compound, space group, system, theory, remark, result, expt.
chalcopyrite ZnGeAs₂, -, on the r2SCAN structure, an optimally tuned hybrid with spin-orbit coupling, -, theoretical band gap 0.90 eV, band gap = 1.16 eV (chalcopyrite)
gadolinium gold silicide GdAu₂Si₂, #129, -, r2SCAN meta-GGA, -, density of states within about 0.2 eV of the Fermi level 0.284 states/eV per atom; spin polarisation near the Fermi level 1.86 %; largest spin moment on one atom 6.803 μB, -
phenakite (Be₂SiO₄), -, -, r2SCAN meta-GGA, -, gap slope with pressure 30.0 meV/GPa; theoretical gap slope with log volume -5.72 eV; theoretical least direct gap slope with log volume -5.66 eV; hydrostatic bulk modulus 191 GPa, "bulk modulus = 201 GPa (phenakite, high-pressure diffraction)"
Y₃Ta/a-HfO₂, -, -, r2SCAN meta-GGA, a learned potential made the glass; this method failed a lab check: effective work function on HfO₂, effective work function 3.41 eV, -
intermetallic BaAg₄Al, #187, -, r2SCAN meta-GGA, -, mean Bader charge (Ba) 1.24 e; mean Bader charge (Ag) -0.47 e; mean Bader charge (Al) 0.63 e, -
Mg₄S₃O₅, #146, -, HSE06+BSE, -, binding energy of the lowest direct exciton 1.324 eV; energy of the lowest bright exciton 2.802 eV, -
Sn₂Si₂CGe₃, #38, -, GFN1-xTB (tight binding), -, highest zone-centre vibration of the computed cell 503.4 cm⁻¹, -
Zn2Al4Cr6Te15, P31m, -, r2SCAN+rVV10, -, density 5.42 g/cm³; energy above competing phases 21 meV/atom; cohesive energy 3.38 eV/atom; states at Fermi level 0.26 per eV per atom, -
HgCdS2, Pmn21, "interstitial H, in the growth that favours it most", r2SCAN+rVV10 with HSE06 band edges, -, formation energy with Fermi level at valence band top (charge +1) 0.11 eV; formation energy with Fermi level at valence band top (charge 0) 1.35 eV, -
Si, -, Ni–Sn defect pair (Niᵢ–Sn_Si), HSE06 hybrid DFT, shallow levels aren't counted, highest stable charge 1 e, -
Ba2Pd6ZnBi, C2/m, -, r2SCAN meta-GGA, -, nearest neighbours (Pd–Zn) 2.56 Å; nearest neighbours (Pd–Bi) 2.69 Å; nearest neighbours (Ba–Pd) 3.29 Å, -
Ho2C2Te, C2/c, -, Boltzmann equation in r2SCAN, "without scattering by electrons; metallic, and in good metals electrons carry most of the heat; the lattice part leaves out scattering by electrons, so may be too high", ratio of the best direction's lattice thermal conductivity to the worst's at 300 K by the Boltzmann equation in r2SCAN 1.52; lattice thermal conductivity in its worst direction at 300 K by the Boltzmann equation in r2SCAN 1.79 W/(m K); mean lattice thermal conductivity in r2SCAN at 300 K 2.19 W/(m K), -
Hf₃BSe₃, #11, -, SevenNet-l3i5 (machine-learned potential), without LO-TO splitting, highest zone-center phonon 533 cm⁻¹, -
sodium silver indium sulfide NaAgIn₂S₄, #82, -, GGA-PBEsol, doubtful, mean electronic relative permittivity 6.166; long-wavelength refractive index (mean over directions) 2.483, -
gadolinium cobalt boride GdCoB₄, #55, -, r2SCAN meta-GGA, "metallic, and in good metals electrons carry most of the heat", bulk over shear modulus 1.13; longitudinal sound speed 7.62 km/s; transverse sound speed 4.85 km/s; mean sound speed 5.34 km/s; Debye temperature 746 K; minimum lattice thermal conductivity 2.1 W/(m K), -
Ca₅GeSe₆, #12, -, HSE06 hybrid DFT, -, theoretical band gap 2.92 eV, -
cesium potassium magnesium fluoride Cs₂KMgF₆, #225, -, r2SCAN meta-GGA, -, energy above hull 50 meV/atom; cohesive energy 3.84 eV/atom; density 3.94 g/cm³, -
titanium palladium silicide TiPd₅Si, #123, -, r2SCAN meta-GGA, -, shear modulus 76.7 GPa; Young's modulus 203 GPa; Poisson ratio 0.32; density 9.66 g/cm³; hydrostatic bulk modulus 190 GPa; universal anisotropy index 0.25, -
intermetallic Pt₂ZnIn₂, #71, -, r2SCAN meta-GGA, -, unscreened plasma energy of free electrons 6.91 eV; least unscreened plasma energy over polarisations 5.19 eV; lowest plasmon 13.62 eV; plasmonic quality −ε1/ε2 at 633 nm 0.71; sunlight absorbed by an opaque piece 34 %, -
Cs₂PBr₅, #107, -, r2SCAN+rVV10, -, volume 37.3 Å³ per atom, -
iron phosphide Fe₃P, #82, -, LAK, -, magnetic moment 2.12 μB per atom, saturation moment per atom = 1.38 μB
C₁₅H₅BBr₂Cl₄F₂N₂O, #2, -, r2SCAN+rVV10, -, energy above hull 270 meV/atom; cohesive energy 5.17 eV/atom; density 2.18 g/cm³, -
intermetallic TiCo₂PtAl₂, #38, -, MS-B86bl, -, magnetic moment 0.31 μB per atom, -
AcAg₂BS₄, #23, -3.6% uniaxial strain along [100], PET-OMat-S (machine-learned potential), without LO-TO splitting, highest zone-center phonon 624 cm⁻¹, -